LuOCl (C2/m) by HSE06+BSE (remark: doubtful) → binding energy of the lowest direct exciton 0.963 eV, refractive index at 589 nm with excitons 2.020